Simulation summary

When ordered SrZr0.5Ti0.5O3 [P4mm] is calculated with GGA-PBE, the unit cell volume is 135.1 Å³ and the number of atoms in the cell is 10.
When hexagonal Laves phase zirconium dialuminide is calculated with GGA-PBEsol, the unit cell volume (Z = 4) is 208.0 Å³.
We ran PET-OMat-S (machine-learned potential) on RhSb [P213] and found that its unit cell volume (8 atoms) is 148.1 Å³.
We ran optB88-vdW on Cd6SSe5 [R3] and found that its unit cell volume (hexagonal axes) is 1045 Å³ and its number of formula units Z is 3.
When Mg17CdAl11 [Cm] is calculated with r²SCAN, the unit cell volume is 1152 Å³ and the number of formula units Z is 2.
When Al2Ni [Fm-3m] is calculated with GGA-PBEsol, the unit cell volume is 179.2 Å³ and the number of formula units Z is 4.
We ran r2SCAN+rVV10 on HfPdPb [P4mm] and found that its unit cell volume is 129.6 Å³ and its number of formula units Z is 2.
We ran r2SCAN+rVV10 on C11H18INO6 [P21] and found that its unit cell volume is 694.9 Å³ and its number of atoms in the cell is 74.